First-principles data

r2SCAN+rVV10 predicts that ULiCl6 in C2 has an electrons per atom (filled shells, U 6d) of 2.5, an electrons per atom (filled shells, U 5f) of 2.7, a band centre from the valence band top (filled shells, U 5f) of -1.25 eV, an electrons per atom (filled shells, Cl 3p) of 5.3 and a band centre from the valence band top (filled shells, Cl 3p) of -2.23 eV.
r2SCAN+U gives Np3O8 in Cmmm a nearest neighbours (Np–O) of 2.06 Å.
HSE06 gives MgPb5Se3S3 in P4/mmm a mean electron effective mass of 0.30 electron masses.
r2SCAN gives Al6PdRu5 in Immm a states at the Fermi level of 0.61 per eV per atom.
r2SCAN gives ZnBiCa2O5 in Cmc2_1 a mean Bader basin volume (Ca) of 12.0 Å³, a mean Bader basin volume (Bi) of 16.0 Å³, a mean Bader basin volume (Zn) of 11.1 Å³ and a mean Bader basin volume (O) of 14.6 Å³.
HSEsol gives FeMoV2 in Fm-3m a lowest optical phonon at the zone centre (negative if imaginary) of 243.3 cm⁻¹.
r2SCAN+rVV10 with HSE06 band edges gives the 2D heterostructure WTeS/W0.5Mo0.5Se2 (remark: this method failed a lab check: barrier for holes) a hole barrier from the lower sheet into the upper of 0.578 eV.
r2SCAN+rVV10 gives tetradymite (Bi2Te2S) in R-3m a mean electron effective mass of 0.13 electron masses.
r2SCAN predicts that Cu2SrBaS2F2 in P4mm has a largest longitudinal e of 0.21 C/m², a largest longitudinal d of 2.0 pC/N, a largest shear d of 4.1 pC/N, a size of hydrostatic d of 2.0 pC/N, a largest longitudinal g of 17.1 mV m/N and a largest thickness coupling k2 of 0.3 %.
r2SCAN+rVV10 gives MoO5Te in P2_1/c a mean Bader basin volume (Mo) of 9.1 Å³, a mean Bader basin volume (Te) of 15.9 Å³ and a mean Bader basin volume (O) of 13.8 Å³.
r2SCAN with HSE06 band edges predicts that a missing Mg atom (Va_Mg) in brannerite-type V2MgO6 (under the most favorable growth conditions for the defect) has a formation energy with Fermi level at valence band top (charge +1) of 1.55 eV and a formation energy with Fermi level at valence band top (charge -2) of 6.71 eV.
r2SCAN gives the (101) surface of AlNi2Nd2 in Immm (a half-occupied layer of Al termination above Nd) a work function of 3.01 eV.
r2SCAN predicts that Sn2Mg2SrBa in P-3m1 has a colour CIELAB (L*) of 78, a colour CIELAB (a*) of -3, a colour CIELAB (b*) of 9 and a colour CIELAB (C*) of 9.
BLYP predicts that a film with its surfaces parallel to the (10-10) planes of AlAu5 (approximately 13 Å in thickness, {11-20}-oriented in the parent hexagonal frame, mercury in place of the outermost gold) has a density of states within about 0.2 eV of the Fermi level of 0.328 states/eV per atom.
the RPA on formation and cohesion (on r2SCAN's orbitals) gives L12 Tl3Y a formation energy by the RPA of -0.27 eV per atom and a cohesive energy by the RPA of 3.00 eV per atom.
r2SCAN gives MgTlF3 in Pm-3m (at 8 GPa) a lowest optical phonon at the zone centre (negative if imaginary) of 124.1 cm⁻¹, a mean electronic relative permittivity of 3.199, a long-wavelength refractive index (mean over directions) of 1.788 and a birefringence (extraordinary less ordinary index) of 0.000.